formula, symmetry, functional, remark, result
GaSb2Se, "R3m, No. 160", r2SCAN, doubtful: it relaxed to a cell whose proportions differ from the given one's by over 8%, "volume of the unit cell (hexagonal axes, Z = 3) 333.1 Å³"
LiSbS2, "P4/mmm, No. 123", MACE-MPA-0 (machine-learned potential), -, volume of the unit cell (Z = 1) 79.93 Å³; volume per atom 19.98 Å³
Ge2SbGaS5, "P3m1, No. 156", LDA, -, volume of the unit cell 174.6 Å³; number of atoms in the cell 9
Co2IO6, "P2/m, No. 10", r2SCAN+U, -, volume of the unit cell (Z = 2) 206.1 Å³